Calculated properties

| formula | symmetry | functional | result |
|---|---|---|---|
| orthorhombic Ca3Rh6Sn5 | Pmmn | r²SCAN | hull distance 13 meV per atom; cohesive energy per atom 4.58 eV per atom; DOS(EF) 0.34 per eV per atom; Sommerfeld constant without mass enhancement 11.1 mJ/(mol K²); ρ 7.64 g/cm³; E_form (SOC) -0.639 eV per atom |
| Zr2Ni9Ge | P4/mmm | r²SCAN | hull distance 32 meV per atom; cohesive energy per atom 5.11 eV per atom; DOS(EF) 0.16 per eV per atom; Sommerfeld constant without mass enhancement 4.6 mJ/(mol K²); ρ 8.87 g/cm³ |
| tetragonal Sc2CoCu | P4/mmm | r²SCAN | hull distance 0.0 meV per atom; cohesive energy per atom 4.46 eV per atom; DOS(EF) 0.52 per eV per atom; Sommerfeld constant without mass enhancement 4.88 mJ/(mol K²); ρ 5.41 g/cm³ |
| cubic MgCd3Te4 | P-43m | r2SCAN+rVV10 | equilibrium volume at 300 K 34.44 Å^3/atom; ρ(300 K) 5.25 g/cm³; static bulk modulus 42 GPa; bulk modulus (0 K) 41 GPa; bulk modulus (300 K) 41 GPa; isobaric heat capacity at 300 K 193.6 J/(mol K) |
| Hf3ZrNb2Al2 | Pm | r2SCAN, quasi-harmonic to first order, at constant pressure, with the electrons' part, if any | Cp(300 K) from r2SCAN 194.4 J/(mol K) |
| monoclinic Zr2Mn3Al | C2/m | r²SCAN | cohesive energy per atom 4.40 eV per atom; DOS(EF) 0.75 per eV per atom; Sommerfeld constant without mass enhancement 10.56 mJ/(mol K²); ρ 6.11 g/cm³ |
| monoclinic CaAuAl | P21/m | r²SCAN | hull distance 31 meV per atom; cohesive energy per atom 3.75 eV per atom; DOS(EF) 0.48 per eV per atom; Sommerfeld constant without mass enhancement 3.42 mJ/(mol K²); ρ 6.85 g/cm³; E_form (SOC) -0.747 eV per atom |
| hexagonal Mg14NiSn | P-6m2 | r²SCAN | hull distance 76 meV per atom; cohesive energy per atom 1.99 eV per atom; DOS(EF) 0.34 per eV per atom; Sommerfeld constant without mass enhancement 12.6 mJ/(mol K²); ρ 2.54 g/cm³; E_form (SOC) 0.004 eV per atom |